Calculated properties

With rev-vdW-DF2, we obtain for TiHf$_{3}$S$_{2}$Se$_{6}$ [C2/m] an E$_{form}$ of -1.38 eV/atom.

With HSE06, we obtain for YScN2 [Cmmm] an effective mass of electrons of 0.24 m₀.